Within r2SCAN, KCuS (Pnma) is found to have a cell volume V of 352.8 Å³ and a number of formula units Z of 4. Within PBEsol, rock-salt hafnium carbide (Fm-3m) is found to have a cell volume V (Z = 4) of 97.67 Å³. Within HSE06, Sc2LiAgS4 (Ima2) is found to have a cell volume V (Z = 4) of 601.1 Å³. Li3Mn2BeP3 (Imm2) was studied in r2SCAN+rVV10, where its cell volume V (Z = 2) equals 273.2 Å³. Within PET-MAD-S 1.6 (machine-learned potential), Hg3ZrSe2Br6 (P21/c) is found to have a cell volume V (Z = 2) of 743.4 Å³ and a volume per atom of 30.97 Å³. Zr2TaNbNi4Ge8 (I4mm) was studied in r2SCAN, where its cell volume V equals 494.0 Å³, its number of formula units Z equals 2 and its volume per atom equals 15.44 Å³. YScAs2 (P4/mmm) was studied in MACE-MPA-0 (machine-learned potential), where its cell volume V (Z = 1) equals 91.90 Å³. Within r2SCAN+rVV10, CsRbNaBi (P63mc) is found to have a cell volume V (8 atoms) of 357.3 Å³. Within r2SCAN, Zn5O4S (Cmc21) is found to have a cell volume V of 522.0 Å³ and a number of atoms in the cell of 40. Within r2SCAN, Na2PdO2 (Immm) is found to have a cell volume V (10 atoms) of 134.5 Å³. MoAsF6 (R-3) was studied in MACE-MPA-0 (machine-learned potential), where its cell volume V (hexagonal axes) equals 378.0 Å³ and its number of formula units Z equals 3. ScNi5Al4 (P4/mmm) was studied in vdW-DF3-opt2, where its cell volume V equals 125.3 Å³ and its number of atoms in the cell equals 10.